Computed values

Ba₂BrInO₃ (space group P4/nmm, tetragonal) by r²SCAN => energy above the convex hull 0.0 meV atom⁻¹, cohesive energy per atom 4.82 eV atom⁻¹, density 6.06 g/cm3
CuLaO₆RuSr (space group Pc, monoclinic) by r²SCAN => energy above the convex hull 5 meV atom⁻¹, cohesive energy per atom 5.48 eV atom⁻¹, density 6.59 g/cm3
F₉RbTe₂ (space group P-1, triclinic) by r²SCAN+rVV10 => energy above the convex hull 0.0 meV atom⁻¹, cohesive energy per atom 3.63 eV atom⁻¹, density 4.41 g/cm3, ΔHf (incl. SOC) -2.466 eV atom⁻¹
C₁₀H₁₃Cl₃CoN₄ (space group Cc, monoclinic) by r²SCAN+rVV10 => energy above the convex hull 168 meV atom⁻¹, cohesive energy per atom 4.63 eV atom⁻¹, density 1.75 g/cm3
lithium thallium indium fluoride (LiTlInF₆) (space group P312, trigonal) by r²SCAN => energy above the convex hull 104 meV atom⁻¹, cohesive energy per atom 3.80 eV atom⁻¹, density 5.73 g/cm3, ΔHf (incl. SOC) -2.521 eV atom⁻¹
strontium europium bromide (SrEuBr₄) (space group P2/m, monoclinic) by r²SCAN+rVV10 => energy above the convex hull 57 meV atom⁻¹, cohesive energy per atom 4.03 eV atom⁻¹, density 4.40 g/cm3
F₂Mn₃NpO₆ (space group C2/m, monoclinic) by r²SCAN+U => energy above the convex hull 98 meV atom⁻¹, density 6.01 g/cm3
BCsO₃Rb₂ (space group Pmmn, orthorhombic) by r²SCAN => energy above the convex hull 18 meV atom⁻¹, cohesive energy per atom 4.44 eV atom⁻¹, density 4.21 g/cm3